First-principles data

Compound & Symmetry & Theory & Result \\
\hline
Br$_{15}$RuZr$_{6}$ & No. 229 & r2SCAN+rVV10 & nearest-neighbour bond length d(Zr–Ru) 2.56 Å; nearest-neighbour bond length d(Zr–Br) 2.70 Å \\
C$_{13}$H$_{19}$ClINO & No. 2 & r2SCAN+rVV10 & nearest-neighbour bond length d(H–N) 1.04 Å; nearest-neighbour bond length d(C–H) 1.08 Å; nearest-neighbour bond length d(C–O) 1.22 Å; closest C–C contact distance 1.38 Å; nearest-neighbour bond length d(C–Cl) 1.74 Å; nearest-neighbour bond length d(H–I) 2.59 Å \\
AsFeK & No. 129 & r2SCAN+rVV10 & nearest-neighbour bond length d(Fe–As) 2.49 Å; nearest-neighbour bond length d(K–As) 3.26 Å \\
InSY$_{3}$ & No. 62 & r2SCAN+rVV10 & nearest-neighbour bond length d(Y–S) 2.67 Å; nearest-neighbour bond length d(Y–In) 3.21 Å \\